## Sr4Al6O12Te (I-43m)
an independent-particle absorption spectrum (r2SCAN, shifted to HSE06's gap) results
589 nm birefringence: 0.000
RI at 589 nm: 1.77
calculated absorption onset offset E_onset − Eg: 0.03 eV